Computed values

Calculations on CsKBr2 (space group P-3m1) (-0.75% biaxial strain in the (0001) plane) with GGA-PBEsol yield a strain along the (0001) plane normal of 0.529 %. With r²SCAN, we obtain for rhombohedral Ba$_{2}$N (space group R$\bar{3}$m, #166) ((0001)-plane biaxial strain: +2.4%) a strain along the (0001) plane normal of -0.595 %. With GGA-PBEsol, we obtain for AlBAs2 (space group R3m) (+1.6% biaxial strain in the (0001) plane) a strain along the (0001) plane normal of -0.616 %. With GGA-PBEsol, we obtain for HgZnSe2 (space group R3m) (+1% biaxial strain in the (0001) plane) a strain along the (0001) plane normal of -0.795 %. With r²SCAN, we obtain for SiSn (space group P-6m2) (-2.4% biaxial strain in the (0001) plane) a strain along the (0001) plane normal of 0.815 %. With GGA-PBEsol, we obtain for AlBNP (space group P3m1) (+1.6% biaxial strain in the (0001) plane) a strain along the (0001) plane normal of -0.489 %. With PBE+D3(BJ), we obtain for VSSe (space group P-6m2) (-1% biaxial strain in the (0001) plane) a strain along the (0001) plane normal of 0.505 %. Calculations on InAlPAs (space group P3m1) (+1.5% biaxial strain in the (0001) plane) with GGA-PBEsol yield a strain along the (0001) plane normal of -0.754 %. Calculations on trigonal ZrPCl (space group P3m1, #156) ((0001)-plane biaxial strain: +1.6%) with PBE+D3(BJ) yield a strain along the (0001) plane normal of -0.728 %. Calculations on hexagonal close-packed Re ((0001)-plane biaxial strain: -2.4%) with GGA-PBEsol yield a strain along the (0001) plane normal of 1.563 %. With GGA-PBE, we obtain for trigonal PbCd$_{2}$SSe$_{2}$ (space group P$\bar{3}$m1, #164) ((0001)-plane biaxial strain: +3.6%) a strain along the (0001) plane normal of -3.405 %.